HfNH (F-43m) by r2SCAN meta-GGA -> Poisson's ratio νH in the Hill approximation 0.276, vL (polycrystal) 5.940 km/s, polycrystalline transverse sound velocity 3.302 km/s, Debye temperature from elastic constants 507.5 K
Ba3GaO (Pnma), (010) surface, ending in half a plane of Ba over O by r2SCAN+rVV10 -> WF 2.1 eV
mercury cadmium indium bromide (HgCd2In2Br6) (P2/m) by r2SCAN+rVV10 -> number of electrons in occupied 5d states per Hg atom 9.9, mercury 5d band centre (filled states only, Fermi level at zero) -6.97 eV, number of electrons in occupied 4d states per Cd atom 10, cadmium 4d band centre (filled states only, Fermi level at zero) -9.72 eV, number of electrons in occupied 5s states per In atom 1.6, indium 5s band centre (filled states only, Fermi level at zero) -4.90 eV
HfZr2NiRu2Al3 (Amm2) by r2SCAN meta-GGA -> density of states at the Fermi level 0.60 per eV per atom